Simulation summary

GAM gives SrCa3Pt (space group Pm-3m) a density of states within about 0.4 eV of the Fermi level of 0.665 states/eV per atom.
vdW-DF3-opt1 predicts that ScPdSi (space group P-6m2) has a density of states within about 0.4 eV of the Fermi level of 0.430 states/eV per atom.
DFT-PBEsol predicts that a neutral W_Mo center in ordered Ta3W0.5Mo0.5 (space group I4/mmm) (32-atom simulation cell) has a density of states within about 0.4 eV of the Fermi level of 1.068 states/eV per atom.
DFT-r2SCAN predicts that ordered Zr0.5Hf0.5Si (space group Pmn2_1) has a density of states within about 0.4 eV of the Fermi level of 0.272 states/eV per atom.
DFT-HSE06 gives CaY2Au2AgIn3 (space group Cm) a density of states within about 0.4 eV of the Fermi level of 0.375 states/eV per atom.
DFT-PBEsol predicts that an In_Sn center in Mg2ScSn (space group P4/mmm) (1 in every 8 substituted) has a density of states within about 0.4 eV of the Fermi level of 0.392 states/eV per atom.
HISS gives LaCuAuGe2 (space group I-4m2) a density of states within about 0.4 eV of the Fermi level of 0.209 states/eV per atom.
DFT-r2SCAN predicts that Ag4TeSe5 (space group I4/m) has a density of states within about 0.4 eV of the Fermi level of 0.465 states/eV per atom.
r2SCAN+SOC predicts that TaWN (space group P31m) has a density of states within about 0.4 eV of the Fermi level of 0.419 states/eV per atom.
DFT-r2SCAN predicts that Ag12Sn2BiPb (space group I4/mmm) has a density of states within about 0.4 eV of the Fermi level of 0.282 states/eV per atom.
TM predicts that a Pb_Al center in Cu4Al (space group P2_13) (25% Pb substitution) has a density of states within about 0.4 eV of the Fermi level of 0.243 states/eV per atom.
DFT-PBEsol predicts that Ru6Al5Ge (space group Cmmm) has a density of states within about 0.4 eV of the Fermi level of 0.670 states/eV per atom.
DFT (LDA) predicts that a Bi_Sb center (9-fold site) in Ti2SiSb3 (space group P-4m2) (1 in every 12 substituted) has a density of states within about 0.4 eV of the Fermi level of 0.415 states/eV per atom.
HISS predicts that Nb13W3 (space group Amm2) has a density of states within about 0.4 eV of the Fermi level of 0.989 states/eV per atom.
DFT-PBEsol predicts that Cu2HgSnSe3Te (space group Cm) has a density of states within about 0.4 eV of the Fermi level of 0.162 states/eV per atom.
DFT-PBEsol predicts that FeTi2S4 (space group F-43m) ((111) biaxial strain, ε = +1.5%) has a density of states within about 0.4 eV of the Fermi level of 0.900 states/eV per atom, a largest spin moment on one atom of 2.495 μB, an energy relative to the unstrained cell of 3.304 meV/atom and a mean in-plane stress, positive in tension of 2.275 GPa.